First-principles data

Calculations on Nb$_4$Tl$_4$O$_{13}$ (R3m, #160) with HSE yield a net spin moment of 0.10 μB per atom.
With PBE+U, we obtain for MnSO4 (Cmcm) a net spin moment of 0.83 μB per atom.
With r²SCAN, we obtain for FeAg$_2$GeSe$_4$ (Pc, #7) a net spin moment of 0.00 μB per atom.
Calculations on BaI$_2$O$_6$ (R3, #146) with GGA-PBE yield a net spin moment of 0.00 μB per atom.